Simulation summary

formula & space group & system & method & remark & result \\
\hline
Na2HfI6 & R-3 & sheet, 3 layers & PET-OMat-S+D3(BJ) (machine-learned potential) & - & cleaving energy 0.2 J/m2 \\
tetragonal Sr$_{2}$Pt$_{3}$AuZn$_{4}$ & P$\bar{4}$m2 & - & r2SCAN & - & DOS(E$_{F}$) (with SOC) 0.36 per eV per atom \\
Ba6RhPd & C2/m & neutral Ba vacancy (site 1 of 2), 32-atom cell, from the pure elements & r2SCAN & - & E$_{form}$ 1.8 eV \\
monoclinic Ga$_{3}$AsSe$_{3}$ & Cm & holes & r2SCAN+SOC & The undoped crystal's own electrons and holes change the coefficient by 10 μV/K or more up to 10¹⁸ per cm³ at 900 K, and the second set's often at heavier doping and lower temperature too. Those values hang on the gap, and on giving electrons and holes the same relaxation time. r2SCAN usually makes a gap too narrow. HSE06 gives these bands a gap of 1.31 eV & thermoelectric power at 300 K and a carrier density of 1e+18 cm⁻³ 593 μV/K; thermoelectric power at 300 K and a carrier density of 1e+19 cm⁻³ 395 μV/K; thermoelectric power at 300 K and a carrier density of 1e+20 cm⁻³ 200 μV/K; thermoelectric power at 300 K and a carrier density of 1e+21 cm⁻³ 35 μV/K \\
monoclinic FeNi$_{2}$Te$_{4}$ & C2/m & +3% (001) biaxial strain & r2SCAN & - & volume per atom 21 Å³/atom \\
orthorhombic Ba$_{3}$Al$_{2}$F$_{12}$ & Pnnm & Ti$_\text{Al}$ & r2SCAN with HSE06 band edges & - & transition level ε(0/1+) measured from the VBM 4.49 eV; transition level ε(0/1+) measured down from the CBM 4.72 eV; transition level ε(1−/0) measured from the VBM 6.96 eV; transition level ε(1−/0) measured down from the CBM 2.26 eV; transition level ε(3−/1−) measured from the VBM 8.47 eV; transition level ε(3−/1−) measured down from the CBM 0.74 eV \\
Cu2Ga2Te3Se & C2 & (11-1) surface & HSE06, as a correction to r2SCAN+rVV10 & - & surface ionization energy (HSE06) 5.24 eV; surface hybrid-functional (HSE06) electron affinity at the most stable facet 3.73 eV \\
monoclinic Ta$_{3}$Mo & P2$_{1}$/m & (001) slab, 11.0 Å thick film & r2SCAN+SOC & - & work function φ 4.0 eV \\
orthorhombic Ba$_{3}$Pd$_{2}$Sn$_{3}$ & Cmcm & - & r2SCAN & - & reflectance at 450 nm 45 %; reflectance at 550 nm 44 %; reflectance at 633 nm 46 %; reflectance at 650 nm 46 % \\
monoclinic CsHgSbTe$_{3}$ & Cc & temperature: 300 & r2SCAN & - & largest eigenvalue of κ$_{lat}$ (r2SCAN, phonon BTE, T = 300 K) 0.43 W/(m·K); lattice contribution to the thermal conductivity at 300 K (directional average, single isotope per element, r2SCAN + BTE) 0.35 W/(m·K); relative weight of four-phonon processes in the scattering of heat-conducting phonons at 300 K (r2SCAN Boltzmann transport) 12.0 %; thermal-conductivity-weighted median phonon mean free path at 300 K from r2SCAN BTE calculations 8.1 nm; lattice thermal conductivity along the a axis at 300 K from the Boltzmann transport equation with r2SCAN 0.40 W/(m·K); b-axis lattice thermal conductivity at 300 K from the Boltzmann transport equation with r2SCAN 0.21 W/(m·K) \\
trigonal CsCdCoH$_{6}$ & P312 & 12 GPa & LDA & - & electron band mass 0.90 m_0 \\
YTi2 & R-3m & - & optPBE-vdW & - & volume per atom 22 Å³/atom \\
rhombohedral CaBi$_{2}$SnO$_{6}$ & R3 & - & r2SCAN & - & electronic contribution to the dielectric constant 5.04; ε$_{ion}$ 29.5; optical refractive index 2.24; optical anisotropy Δn 0.060; below-bandgap Fresnel reflectance 0.147; α$_{el}$ 20.3 Å³ per formula unit \\
tetragonal HfSiO$_{4}$ & I4$_{1}$/amd & Ar$_\text{i}$ diffusion, zircon-type, charge state 0 & HSE06 & - & migration barrier along [0 0 1] 0.02 eV \\
orthorhombic Cu$_{2}$GeSe$_{3}$ & - & - & r2SCAN+rVV10 & - & density of states within about 0.4 eV of the Fermi energy 0.161 states/eV per atom \\
tetragonal BaLaCu$_{2}$O$_{5}$ & P4/mmm & - & r2SCAN & - & net magnetization 0.0 μB per atom \\
tetragonal Cu$_{4}$Sb & I4/m & - & r2SCAN & - & ratio of absorption cross-section to particle volume for a small sphere suspended in water at wavelengths of 400 to 700 nm 18 μm²/μm³; ratio of absorption cross-section to particle volume for a small sphere suspended in water at wavelengths of 700 to 1350 nm 4.0 μm²/μm³ \\
Fe2Co & P-3m1 & - & r2SCAN & - & bulk modulus 197 GPa \\
triclinic C$_{4}$H$_{10}$TeS$_{2}$Br$_{4}$ & P1 & - & r2SCAN+rVV10 & - & formation energy from the elements -0.2 eV/atom \\
monoclinic Sr$_{2}$LaNbO$_{6}$ & P2$_{1}$/c & - & r2SCAN & - & shortest Nb–O distance 2.00 angstrom; shortest La–O distance 2.38 angstrom; shortest Sr–O distance 2.50 angstrom \\
orthorhombic MnPdCo$_{3}$Ni$_{3}$ & Amm2 & - & PBEsol & - & net magnetization 1.3 μB per atom \\
Ge$_{0.9375}$Sn$_{0.0625}$/Si$_{0.125}$Ge$_{0.75}$Sn$_{0.125}$ on Si$_{0.25}$Ge$_{0.75}$(001) & - & - & HSE06+SOC & - & electron barrier from Ge$_{0.9375}$Sn$_{0.0625}$ into Si$_{0.125}$Ge$_{0.75}$Sn$_{0.125}$ 0.0289 eV; hole barrier from Ge$_{0.9375}$Sn$_{0.0625}$ into Si$_{0.125}$Ge$_{0.75}$Sn$_{0.125}$ -0.00925 eV; computed band gap E$_{g}$ of Ge$_{0.9375}$Sn$_{0.0625}$ 0.521 eV; computed band gap E$_{g}$ of Si$_{0.125}$Ge$_{0.75}$Sn$_{0.125}$ 0.540 eV \\
tetragonal Be$_{5}$Te$_{4}$Se & I$\bar{4}$m2 & - & r2SCAN+rVV10 & - & shear modulus G 45 GPa; Young's modulus E 109 GPa \\
MnZr(BO3)2 & R-3 & at 600 K & r2SCAN+U & - & frequency at 50% cumulative lattice thermal conductivity for 100 nm grains 104 cm^-1; frequency at 90% cumulative lattice thermal conductivity for 100 nm grains 336 cm^-1 \\